Within r²SCAN + SOC, C8H17NO2 in P21 is found to have a valence spin splitting of 8 meV and a conduction spin splitting of 0.00 meV.
C₁₄H₁₂N₂O in P-1, #2 was studied in r²SCAN + SOC, where its valence spin splitting equals 0.00 meV, its valence spin splitting coefficient α equals 0.00 eV Å, its conduction spin splitting equals 0.00 meV and its conduction spin splitting coefficient α equals 0.00 eV Å.
C6H4AgNO2 in P21/c was studied in r²SCAN + SOC, where its valence spin splitting equals 0.00 meV, its valence spin splitting coefficient α equals 0.00 eV Å, its conduction spin splitting equals 0.00 meV and its conduction spin splitting coefficient α equals 0.00 eV Å.
wurtzite magnesium telluride in P6₃mc, #186 was studied in r²SCAN + SOC, where its valence spin splitting equals 1 meV and its conduction spin splitting equals 0.00 meV.
Li₂BaBe₄O₆ in P4/ncc, #130 was studied in r²SCAN + SOC, where its valence spin splitting equals 0.00 meV, its valence spin splitting coefficient α equals 0.00 eV Å, its conduction spin splitting equals 0.00 meV and its conduction spin splitting coefficient α equals 0.00 eV Å.
Within r²SCAN + SOC, Ac2PH2Br in P-3m1 is found to have a valence spin splitting of 0.00 meV, a valence spin splitting coefficient α of 0.00 eV Å, a conduction spin splitting of 0.00 meV and a conduction spin splitting coefficient α of 0.00 eV Å.
Within r²SCAN + SOC, FrNi₂Se₃ in R-3m, #166 is found to have a valence spin splitting of 0.00 meV, a valence spin splitting coefficient α of 0.00 eV Å, a conduction spin splitting of 0.00 meV and a conduction spin splitting coefficient α of 0.00 eV Å.
Ca3BN3 in P63/m was studied in r²SCAN + SOC, where its valence spin splitting equals 0.00 meV, its valence spin splitting coefficient α equals 0.00 eV Å, its conduction spin splitting equals 0.00 meV and its conduction spin splitting coefficient α equals 0.00 eV Å.
Within r²SCAN + SOC, TiS2 in R-3m is found to have a valence spin splitting of 0.00 meV, a valence spin splitting coefficient α of 0.00 eV Å, a conduction spin splitting of 0.00 meV and a conduction spin splitting coefficient α of 0.00 eV Å.
Within r²SCAN + SOC, Sr5(AsO4)3Cl in P63/m is found to have a valence spin splitting of 0.00 meV, a valence spin splitting coefficient α of 0.00 eV Å, a conduction spin splitting of 0.00 meV and a conduction spin splitting coefficient α of 0.00 eV Å.
Within r²SCAN + SOC, Li2Be2S3 in C2/c is found to have a valence spin splitting of 0.00 meV, a valence spin splitting coefficient α of 0.00 eV Å, a conduction spin splitting of 0.00 meV and a conduction spin splitting coefficient α of 0.00 eV Å.
Within r²SCAN + SOC, SrGa2GeO6 in C2/c is found to have a valence spin splitting of 0.00 meV, a valence spin splitting coefficient α of 0.00 eV Å, a conduction spin splitting of 0.00 meV and a conduction spin splitting coefficient α of 0.00 eV Å.